crystal	space group	functional	result
Pt3Se4TeS	#8	r²SCAN+D3(BJ)	volume of the conventional unit cell (18 atoms) 380.2 Å³
ScMnGe	P-62m	DFT-PBEsol	unit-cell volume (Z = 3) 141.6 Å³
RbLaS2	#166	DFT-PBE	unit cell volume (hexagonal axes) 373.3 Å³; number of atoms in the cell 12; volume per atom 31.11 Å³
GaAl2BN4	#121	revTPSS	unit cell volume (Z = 2) 150.9 Å³
Pb3HfZr2O9	#65	MACE-MPA-0 (machine-learned potential)	conventional cell volume 443.0 Å³; number of atoms in the cell 30; volume per atom 14.77 Å³
Ba3Mn3O7	C2/c	DFT (r2SCAN)	volume of the unit cell 757.6 Å³; number of atoms in the cell 52; volume per atom 14.57 Å³
Zr3Si5Ge8	#25	DFT-PBE	unit cell volume (Z = 1) 382.4 Å³
Cl	P21/c	optB88-vdW	conventional cell volume 103.9 Å³; number of atoms in the cell 4
RuCo2NiSi8	#123	DFT-PBEsol	unit cell volume 158.1 Å³; number of formula units Z 1; volume per atom 13.17 Å³
Na2PtS2	#71	hybrid DFT (HSE06)	volume of the unit cell (10 atoms) 200.4 Å³
MgZr3P	#221	DFT (r2SCAN)	volume of the unit cell 118.1 Å³; number of formula units Z 1
CuCoMnSe4	#74	DFT (r2SCAN)	cell volume 527.5 Å³; number of formula units Z 4; volume per atom 18.84 Å³
Sr4Al2TaNbO12	#139	DFT-PBE	conventional cell volume 493.6 Å³; number of formula units Z 2
CoCuPd8	#65	r²SCAN+rVV10	unit cell volume 282.1 Å³; number of atoms in the cell 20
ordered Ge0.375Si0.625	#8	SevenNet-l3i5 (machine-learned potential)	cell volume V (16 atoms) 345.6 Å³
MgGa2GeN4	Pmm2	hybrid DFT (HSE06)	unit-cell volume (8 atoms) 92.70 Å³; volume per atom 11.59 Å³